Calculated properties

trigonal HgAs2O6 (space group P-31m, No. 162), 600 K by r²SCAN -> frequency at 50% cumulative lattice thermal conductivity for 100 nm grains 158 cm^-1, frequency at 90% cumulative lattice thermal conductivity for 100 nm grains 494 cm^-1
beta-Si3N4 (space group P6_3/m, No. 176), Ge–Ge defect pair (Ge_Si–Ge_Si) by PBE0 (remark: Ge_Si–Ge_Si(-4) has rearranged away from the named sites; Ge_Si–Ge_Si(-4) may not be converged; some electrons of Ge_Si–Ge_Si(-4) may be the host's own) -> pairing energy (Ge_Si′′ + Ge_Si′′ -> (Ge_Si-Ge_Si)′′′′, positive = bound) -1.48 eV
HfGeO4 (space group I41/a), Ge 3d5/2 core level by HSE06 -> binding energy below the valence band edge 28.37 eV
monoclinic NaMnICl2 (space group P2_1/m, No. 11) by r²SCAN+U+rVV10 -> Mn-projected spin moment magnitude from a calculation with spin-orbit coupling 4.38 μ_B
orthorhombic Mn2CoAl2B2 (space group Cmmm, No. 65) by r²SCAN, harmonic -> r²SCAN maximum phonon frequency ω_max 842 cm^-1, DFT (r2SCAN) frequency of the lowest-lying period-doubling lattice mode (imaginary taken as negative) 91 cm^-1, upper-to-lower edge frequency ratio of the lowest phonon band gap (r2SCAN, 1 if no gap) 1.21, C_V per unit volume at 298 K (r²SCAN, harmonic) 3.15 MJ/(m³·K)
orthorhombic AgAu6Zn5 (space group Cmmm, No. 65) by r²SCAN -> closest Au–Zn contact distance 2.67 Å, closest Ag–Au contact distance 2.81 Å
monoclinic TlCuHfS3 (space group P2_1/m, No. 11) by HSE06 -> computed smallest direct gap 1.57 eV
Rb2Cd(SeO3)2 (space group R-3m), F on O's site, in the growth that favours it most by r²SCAN with HSE06 band edges -> formation energy with the Fermi level at midgap 1.30 eV
triclinic CaZn2(AsO4)2 (space group P-1, No. 2) by r²SCAN -> zinc 3d occupation number per atom 9.9, mean energy of the filled zinc 3d states measured from the valence band edge -3.93 eV, arsenic 4s occupation number per atom 0.5, mean energy of the filled arsenic 4s states measured from the valence band edge -8.33 eV, arsenic 4p occupation number per atom 1.2, mean energy of the filled arsenic 4p states measured from the valence band edge -4.49 eV
monoclinic CaMg(TeO3)2 (space group C2/c, No. 15) by HSE06 -> ε_inf 3.11, index of refraction (n) 1.76, double refraction 0.086, optical reflectivity at photon energies below E_g 0.077, clamped-ion polarisability 16.3 Å³ per formula unit
TiTaW2 (space group F-43m) by r²SCAN+SOC -> formation energy per atom -0.02 eV per atom
trigonal MgScNH2 (space group P3m1, No. 156) by r²SCAN -> magnetization M 0.00 μ_B/atom
tetragonal MgNi4Si6 (space group I-42m, No. 121) by r²SCAN -> bulk modulus 143 GPa
orthorhombic Y2Sc5Ni2 (space group Cmce, No. 64) by r²SCAN -> Y 4d partial density of states at the Fermi level per eV per Y atom 0.99, Sc 3d partial density of states at the Fermi level per eV per Sc atom 0.90, Ni 3d partial density of states at the Fermi level per eV per Ni atom 0.34
CuGaSe2 (space group P-4m2) by LDA -> min. optical phonon freq. at Γ (imag. as negative) 59.09 cm^-1
monoclinic Co2P2O7 (space group P2_1/c, No. 14), (010)-oriented surface, 9.7 Å thick by PBEsol (remark: not the ground state) -> E_vac − E_VBM 5.62 eV